Simulation summary

tetragonal Ag$_{4}$Cu$_{2}$Ba$_{3}$Ge$_{6}$ (I4/mmm, No. 139) by DFT-r2SCAN -> total spin moment 0.00 μB/formula unit